## RuP4 (space group P41212), temperature: 600, grain: 50
DFT (r2SCAN) results
lattice thermal conductivity κ_L in the c direction at 600 K from the phonon BTE with the r2SCAN functional: 7.25 W/m·K